DFT (r2SCAN) run on Ca3PdSi3 (space group Cmcm), (021) surface finished: surface energy σ = 0.83 J m⁻²
r²SCAN+rVV10 run on ZrCeBa3S6 (space group R-3c, rhombohedral), at 600 K finished: phonon frequency below which 50% of the heat is carried = 36 1/cm, phonon frequency below which 90% of the heat is carried = 120 1/cm
PET-OMAD-S (machine-learned potential) run on AlPd2Zr (space group Immm, orthorhombic) finished: volume = 16.3 A^3/atom
r²SCAN+U run on EuCrAmSnO6 (space group F-43m) finished: N(E_F) = 1.00 per eV per atom
derived from AMSET without the carriers' screening of phonons (r²SCAN's bands fitted to HSE06's, with spin-orbit coupling), and from the phonons' Boltzmann equation (r²SCAN+rVV10) run on MoTeSe (space group P-3m1, trigonal), temperature: 300 finished: ZT_max (n-type, T = 900 K, κ_ph scaled from 300 K) = 0.89
hybrid DFT (HSE06) run on CaPd5Au2 (space group I4/mmm) finished: computed energy band gap = 0.00 eV
BEEF-vdW run on Mo2LaCsO8 (space group P-3m1, trigonal) finished: formation energy = -2.56 eV atom⁻¹
MACE-MPA-0 (machine-learned potential) run on CaCu2Al (space group R-3m) (remark: without LO-TO splitting) finished: highest-frequency Γ mode without LO–TO splitting = 327 1/cm
DFT (r2SCAN) run on HfYCa2As4 (space group P2/m, monoclinic) finished: volume = 24.2 A^3/atom
r²SCAN+rVV10 shifted to the HSE06 gap run on ZrHg2S2 (space group P-3m1, trigonal) finished: computed optical absorption onset relative to E_g = 0.14 eV, absorption threshold for vertical transitions at α = 10 μm⁻¹ = 1.50 eV, α_dir(589 nm) = 9.3 per μm, photovoltaic efficiency limit of a 0.5 μm film from direct optical transitions = 7.2 %
r²SCAN+rVV10 run on In2YSbTe6 (space group Pm, monoclinic) finished: lowest zone-centre optic mode frequency (negative when imaginary) = 24.23 1/cm
PET-OMat-S (machine-learned potential) run on Al2CuZr2 (space group P4/mbm, tetragonal) (remark: doubtful: the cell is unstable against strain in DFT) finished: B_0 = 108 GPa
DFT (LDA) run on Ga3AlN2Sb2 (space group Pmm2) finished: DOS within ~0.2 eV of E_F = 0.296 states/eV per atom
hybrid DFT (HSE06) run on Sn3CaSr (space group Cmcm, orthorhombic) finished: computed energy band gap = 0.00 eV
r²SCAN with HSE06 band edges run on β-Ga2O3 (space group C2/m), In on Ga's site, site 4i at 0.34 0 0.19, in the growth that favours it most finished: formation energy for E_F in the middle of the band gap = 0.41 eV
SOGGA run on CsTlAg2Br4 (space group I222) finished: volume = 33.4 A^3/atom
r²SCAN with HSE06 band edges run on rutile titanium(IV) oxide (space group P4_2/mnm, tetragonal), Co substituting for Ti (CoTi), in the growth that favours it most finished: ΔE_f(q = +1) with the Fermi energy at the VBM = 0.84 eV, ΔE_f(q = 0) with the Fermi energy at the VBM = 1.39 eV, ΔE_f(q = -1) with the Fermi energy at the VBM = 2.36 eV, ΔE_f(q = -2) with the Fermi energy at the VBM = 4.22 eV, ΔE_f(q = -3) with the Fermi energy at the VBM = 7.25 eV
DFT (r2SCAN) run on NaMgBO3 (space group C2/c) finished: principal component of the electric field gradient at the sodium site = 1.38 ×10²¹ V/m², asymmetry parameter η of the Na EFG tensor = 0.15, magnitude of C_Q(Na) = 3.48 MHz, highest NQR transition frequency for Na = 1.75 MHz, principal component of the electric field gradient at the magnesium site = -0.66 ×10²¹ V/m², asymmetry parameter η of the Mg EFG tensor = 0.73
DFT (r2SCAN) run on ScCuS2 (space group C2/m, monoclinic) finished: average frequency weighted by the Cu partial VDOS = 119 1/cm, average frequency weighted by the Sc partial VDOS = 203 1/cm, average frequency weighted by the S partial VDOS = 258 1/cm
r²SCAN+rVV10 run on Y8GaTe4S3 (space group R-3m) finished: formation energy = -1.77 eV atom⁻¹
DFT (r2SCAN) run on changoite (Na2Zn(SO4)2·4H2O) finished: average frequency weighted by the Na partial VDOS = 178 1/cm, average frequency weighted by the Zn partial VDOS = 161 1/cm, average frequency weighted by the H partial VDOS = 1704 1/cm, average frequency weighted by the S partial VDOS = 676 1/cm, average frequency weighted by the O partial VDOS = 472 1/cm
DFT (r2SCAN) run on RhIr6Pt (space group P4/mmm) finished: free-carrier plasma energy without interband screening = 8.62 eV, lowest bare plasma energy over all polarisations = 8.26 eV, plasmonic FOM (−Re ε/Im ε) at 633 nm = 0.78, solar absorptance of an opaque sample = 19 %, luminous transmittance of a 10 nm thick film = 10 %, width of the hyperbolic frequency range = 0.00 eV
DFT (r2SCAN) run on Ag3F2 (space group I4/mmm, tetragonal) finished: Ag 4d partial density of states at the Fermi level per eV per Ag atom = 0.023, F 2p partial density of states at the Fermi level per eV per F atom = 0.033
r²SCAN+rVV10 run on film of Ge4As2Te7(0001) on Pd3P2S8(0001) finished: W_sep = 0.13 J m⁻², shortest distance across the interface = 3.64 Å, interfacial dipole shift = -0.80 eV